First-principles data

| Crystal | Symmetry | System | Theory | Remark | Result |
|---|---|---|---|---|---|
| monoclinic C12H8AuN5O3 | C2 | -1.5% biaxial strain in the (001) plane | r2SCAN+D4+SOC | - | energy relative to the unstrained cell 0.725 meV/atom; mean in-plane stress, positive in tension -0.529 GPa |
| cubic VCrMnGe | F-43m | -2.4% uniaxial strain along [110] | PET-OMat-S (machine-learned potential) | - | energy relative to the unstrained cell 5.733 meV/atom; uniaxial stress, positive in tension -5.986 GPa |
| cubic titanium trialuminide | - | +1% uniaxial strain along [110] | MEAM (force field) | - | energy relative to the unstrained cell 0.748 meV/atom; uniaxial stress, positive in tension 1.440 GPa |
| rhombohedral Hf2TaCo9 | R-3m | +0.75% biaxial strain in the (0001) plane | PET-OMAD-S (machine-learned potential) | - | energy relative to the unstrained cell 1.984 meV/atom; mean in-plane stress, positive in tension 3.442 GPa |
| α-cristobalite germanium dioxide | - | +3% biaxial strain in the (110) plane | DFT (r2SCAN) | - | energy relative to the unstrained cell 3.611 meV/atom; mean in-plane stress, positive in tension 1.286 GPa |
| paramelaconite (Cu4O3) | - | +1.5% uniaxial strain along [100] | DFT-PBEsol | doubtful | energy relative to the unstrained cell 0.774 meV/atom; uniaxial stress, positive in tension 1.426 GPa |
| tetragonal lead dioxide (PbO2) | I4/m | -4.5% uniaxial strain along [110] | DFT-PBEsol | - | energy relative to the unstrained cell 3.415 meV/atom; uniaxial stress, positive in tension -1.377 GPa |
| rock-salt yttrium nitride | - | +0.75% uniaxial strain along [001] | MS2 | - | energy relative to the unstrained cell 0.682 meV/atom; uniaxial stress, positive in tension 2.166 GPa |